{"compound": "Zr3CoRuSn3", "space_group": "P-62c", "method": "r²SCAN", "unit cell volume (16 atoms) [Å³]": 313.4, "volume per atom [Å³]": 19.59}
{"compound": "ZrAg2Te3", "space_group": "C2/m, no. 12", "method": "r2SCAN+rVV10", "volume of the conventional unit cell [Å³]": 669.4, "number of formula units Z": 4}
{"compound": "CaBaGe4S10", "space_group": "P1, no. 1", "method": "GGA-PBEsol", "unit cell volume [Å³]": 355.2, "number of formula units Z": 1}
{"compound": "M'-YTaO4", "space_group": "P2/c", "method": "vdW-DF-cx", "unit cell volume (12 atoms) [Å³]": 145.9}
{"compound": "Cd2Zn2KAs3", "space_group": "R-3m, no. 166", "method": "DFT-LDA", "volume of the conventional unit cell (hexagonal axes) [Å³]": 543.6, "number of formula units Z": 3, "volume per atom [Å³]": 22.65}
{"compound": "In5NP4", "space_group": "R3m, no. 160", "method": "GGA-PBE", "unit cell volume (hexagonal axes) [Å³]": 728.9, "number of formula units Z": 3, "volume per atom [Å³]": 24.30}
{"compound": "Sn2CdMgO4", "space_group": "Pm, no. 6", "method": "rev-vdW-DF2", "unit-cell volume [Å³]": 134.5, "number of formula units Z": 1}
{"compound": "Zn4SeS3Br4", "space_group": "P1, no. 1", "method": "r2SCAN+D3(BJ)", "unit-cell volume (Z = 1) [Å³]": 289.7}
{"compound": "Li4Fe3AlO8", "space_group": "R-3m", "method": "r2SCAN+U", "unit cell volume (hexagonal axes, 48 atoms) [Å³]": 426.2}
{"compound": "ZnGaSnAs3", "space_group": "C2221", "method": "HSE", "unit cell volume [Å³]": 591.1, "number of formula units Z": 4}
{"compound": "TlNa3I4", "space_group": "Cmmm, no. 65", "method": "DFT-LDA", "volume of the unit cell [Å³]": 527.7, "number of formula units Z": 2, "volume per atom [Å³]": 32.98}
{"compound": "BaSiCl6", "space_group": "Fm-3m, no. 225", "method": "r²SCAN", "volume of the conventional unit cell [Å³]": 1161, "number of atoms in the cell": 32, "volume per atom [Å³]": 36.28}
{"compound": "Sn2Pb2Na", "space_group": "C2/m, no. 12", "method": "r2SCAN+rVV10", "volume of the conventional unit cell (10 atoms) [Å³]": 286.0}
{"compound": "hexagonal delafossite CuYO2", "method": "DFT-LDA", "unit-cell volume [Å³]": 116.5, "number of atoms in the cell": 8, "volume per atom [Å³]": 14.56}
{"compound": "TaLi8O6", "space_group": "P-1, no. 2", "method": "r²SCAN", "unit cell volume [Å³]": 129.5, "number of atoms in the cell": 15}
{"compound": "NiMo4B3", "space_group": "I4/mcm, no. 140", "method": "r²SCAN", "cell volume V (Z = 4) [Å³]": 352.0}